Simulation summary

Compound  Space group  Functional  Energy above hull [meV/atom]  Cohesive energy [eV/atom]  Density [g/cm³]  Formation energy with spin-orbit coupling [eV/atom]
C15H9BrClF4IO3  #2  r2SCAN+rVV10  309  4.90  2.22  -0.396